{"compound": "YNbInC", "space_group": "P6₃mc", "method": "SevenNet-0 (machine-learned potential)", "cell volume (Z = 2) [Å³]": 148.7, "volume per atom [Å³]": 18.59}
{"compound": "Ag2GaAlTe4", "space_group": "I-4", "method": "DFT-r2SCAN", "cell volume (16 atoms) [Å³]": 491.5, "volume per atom [Å³]": 30.72}
{"compound": "FeNi₉Cu₂", "space_group": "P4/mmm", "method": "EAM (force field)", "cell volume [Å³]": 133.4, "number of atoms in the cell": 12}
{"compound": "cesium hexafluoroiodate(V) (CsIF₆)", "space_group": "Fm3̄m", "method": "DFT-PBE", "cell volume (Z = 4) [Å³]": 1035}
{"compound": "stishovite (silica)", "space_group": "P4₂/mnm", "method": "PBE+D3(BJ)", "cell volume (Z = 2) [Å³]": 47.38}
{"compound": "CoNiBeSi2", "space_group": "P3m1", "method": "DFT-r2SCAN", "cell volume [Å³]": 55.10, "number of atoms in the cell": 5, "volume per atom [Å³]": 11.02}
{"compound": "MgSnPAs", "space_group": "Cc", "method": "LAK", "cell volume (16 atoms) [Å³]": 431.3}
{"compound": "CsNi₃In₄", "space_group": "R3̄m", "method": "r2SCAN+rVV10", "cell volume (hexagonal axes) [Å³]": 1105, "number of atoms in the cell": 48, "volume per atom [Å³]": 23.03}